1. SnHg2F6 (P-62m): SevenNet-0 (machine-learned potential) enthalpy of formation -1.74 eV per atom
2. F-43m AlP(100) on I-42d ZnSiAs2(100), fit 3: r²SCAN+rVV10 (remark: not checked against measurements) ΔEv (AlP relative to ZnSiAs₂) -0.93 eV, ΔEc (AlP relative to ZnSiAs₂) -0.38 eV
3. Sc2C (P-3m1): r2SCAN volume scaling exponent of the magnetic moment 0.65, hydrostatic bulk modulus 79.9 GPa
4. BaSr3Pu2N6 (C2/m): r2SCAN electron effective mass 9.60 mₑ
5. tetragonal MnBaSb (#129): PBEsol+DMFT (remark: not the ground state) largest screened d-shell local moment in the paramagnetic phase 3.643 μB, highest instantaneous on-site magnetic moment of the d electrons 3.728 μB
6. Pm-3m NbRh3(100) on Fd-3m MgIn2S4(100): r²SCAN+rVV10 shortest interfacial contact distance 2.31 Å, interface dipole potential -0.87 eV
7. trigonal SrPdP₂O₈ (#147): r²SCAN shifted to the HSE06 gap n⊥c (λ = 589 nm) 2.17, index of refraction along c at a wavelength of 589 nm 2.31
8. rhombohedral ZnMg₂Ca₂ (#166): r2SCAN CIELAB lightness L* 86, CIE a* 3, CIE 1976 b* coordinate -1, C* value in CIELAB color space 3
9. monoclinic PtNi₂Te₆ (#12): r²SCAN+rVV10 number of electrons in occupied 3d states per Ni atom 8.8, centre of gravity of the occupied Ni 3d states with respect to the Fermi energy -2.57 eV, number of electrons in occupied 5d states per Pt atom 8.8, centre of gravity of the occupied Pt 5d states with respect to the Fermi energy -4.26 eV, number of electrons in occupied 5s states per Te atom 1.9, centre of gravity of the occupied Te 5s states with respect to the Fermi energy -11.86 eV
10. Hf3Rh2Pd (P4/mmm): r2SCAN real relative permittivity (n² − k²) at 633 nm -5.3, absorptive part ε2 of the complex permittivity for 633 nm light 8.3
11. monoclinic Nb₂SrO₆: r2SCAN single-crystal elastic constant C46 -5.4 GPa
12. tetragonal ordered Cd₀.₅Zn₀.₅Te (#122), T/K = 300: r²SCAN+rVV10 cubic-to-harmonic force ratio in percent at classical thermal displacements 23, percentage contribution of four-phonon processes to the scattering of heat-carrying phonons 22, percentage of κ_lat carried by phonon coherences 2
13. orthorhombic PdMo (#51): r2SCAN Vzz at the Mo nucleus -5.70 ×10²¹ V/m², EFG asymmetry (Mo) 0.55, size of the Mo NMR quadrupolar coupling CQ 3.03 MHz, maximum molybdenum nuclear quadrupole resonance (NQR) frequency 0.863 MHz, Vzz at the Pd nucleus 1.08 ×10²¹ V/m², EFG asymmetry (Pd) 0.19
14. rhombohedral MnLi₃NaH₆ (#166): r2SCAN number of electrons in occupied 3d states per Mn atom 6.2, DOS-weighted average of E − E_VBM over occupied Mn 3d states -1.22 eV, number of electrons in occupied 1s states per H atom 1.4, DOS-weighted average of E − E_VBM over occupied H 1s states -4.00 eV
15. TlPtAsO6 (P312): HSE12s theoretical bandgap 2.10 eV
16. rhombohedral BaSe₂O₆ (#146): HSE06+D3(BJ) theoretical bandgap 4.42 eV
17. Ba4P2S (Fd-3m): r²SCAN+rVV10 and r²SCAN ⟨ħω_LO⟩ 28 meV
18. trigonal Ca₂SCl₂ (#164): r²SCAN+D3(BJ) (remark: doubtful) hole effective mass (harmonic mean over directions) 1.026 mₑ
19. tetragonal AlZn₃La (#107): PBEsol+D3(BJ)+SOC electronic density of states near the Fermi level (within about 0.2 eV) 0.449 states/eV per atom
20. triclinic Sc₂Hg₂Cu₂TeS₅ (#1): r2SCAN V/N 23.9 Å³/atom
21. monoclinic GaAuSr₂P (#11): r²SCAN+rVV10 Sr-4d N(EF) per eV per Sr atom 0.33, Au-5d N(EF) per eV per Au atom 0.059, Ga-4s N(EF) per eV per Ga atom 0.11, Ga-4p N(EF) per eV per Ga atom 0.32, P-3p N(EF) per eV per P atom 0.20
22. monoclinic AuNa₄IBrCl (#10), -1.6% axial strain in the [001] direction: LDA V/N 24.5 Å³/atom
23. triclinic C₁₃H₁₀N₄O₄ (#2): r²SCAN+rVV10 V/N 9.7 Å³/atom
24. MgGeN2 (I-42d), Al on Mg's site, in equilibrium with the phases into which the crystal would decompose: r²SCAN with HSE06 band edges charge-state +1 formation energy (EF at the VB maximum) -1.53 eV, charge-state 0 formation energy (EF at the VB maximum) 2.38 eV